DFT results

La2ReH6 (Fm-3m) by r2SCAN → volumetric mass density 7.20 g/cc, energy relative to competing phases 49 meV/atom, crystal binding energy relative to isolated atoms 3.83 eV atom⁻¹, density of states at the Fermi energy 0.49 per eV per atom
Pr3Tm (Pm-3m) by r2SCAN → volumetric mass density 7.08 g/cc, density of states at the Fermi energy 1.27 per eV per atom
amorphous W56N39Mo5 by r2SCAN (remark: a learned potential made the glass) → specific mass 14.7 g/cc
Mn2NF3 (F-43m) by r2SCAN+U+rVV10 → volumetric mass density 3.40 g/cc, energy relative to competing phases 576 meV/atom, density of states at the Fermi energy 0.14 per eV per atom
CaGeN (P4/nmm) by r2SCAN+rVV10 → volumetric mass density 4.47 g/cc, energy relative to competing phases 22 meV/atom, crystal binding energy relative to isolated atoms 4.53 eV atom⁻¹, density of states at the Fermi energy 0.17 per eV per atom
TaNi3 (Pm-3m) by r2SCAN → volumetric mass density 12.19 g/cc, average nearest-neighbor distance ⟨d_NN⟩ 2.581 angstrom, unit-cell edge length a 3.650 angstrom, avg. NN distance at the Ni site (12 neighbors) 2.581 angstrom
Sc4Ni2In3Si (Cmmm) by r2SCAN → volumetric mass density 5.77 g/cc, energy relative to competing phases 57 meV/atom, crystal binding energy relative to isolated atoms 4.34 eV atom⁻¹, density of states at the Fermi energy 0.53 per eV per atom
MgCoGa2 (P21/c) by r2SCAN → volumetric mass density 6.22 g/cc, energy relative to competing phases -14 meV/atom, crystal binding energy relative to isolated atoms 3.25 eV atom⁻¹, density of states at the Fermi energy 0.14 per eV per atom
Mg16Ag24Ga8F (P2/m), no spin by r2SCAN → volumetric mass density 6.93 g/cc, crystal binding energy relative to isolated atoms 2.63 eV atom⁻¹, density of states at the Fermi energy 0.237 per eV per atom
Ba2AmZrO6 (P4/mmm) by r2SCAN → volumetric mass density 7.35 g/cc, energy relative to competing phases 37 meV/atom, crystal binding energy relative to isolated atoms 6.21 eV atom⁻¹
SrMg3Pt2Ga2 (P3m1) by r2SCAN → volumetric mass density 6.74 g/cc, crystal binding energy relative to isolated atoms 3.66 eV atom⁻¹, density of states at the Fermi energy 0.373 per eV per atom
93.6HfO2–6.4Y2O3 glass (mol%) by r2SCAN+rVV10 (remark: a learned potential made the glass) → specific mass 9.00 g/cc